Computed values

| crystal | space group | case | functional | remark | result |
|---|---|---|---|---|---|
| Cd2GeSiP4 | I-4, no. 82 | aluminum at the silicon position, at the chemical potential limit most favorable to the defect | r²SCAN with HSE06 band edges | - | formation energy for EF in the middle of the band gap 0.12 eV |
| Fe4PdCr | F-43m, no. 216 | - | PBEsol | doubtful | single-crystal elastic constant C44 128.1 GPa; highest spin moment of any atom 2.277 μ_B; νH 0.242; polycrystalline longitudinal sound velocity 6.113 km s⁻¹; speed of sound (shear waves, polycrystal) 3.564 km s⁻¹; Debye temperature from elastic wave velocities 517.5 K |